DFT results

According to r2SCAN, Sn7Ti3ScSbO16 [C2/m, No. 12] has a net magnetic moment of 0.00 μB/formula unit.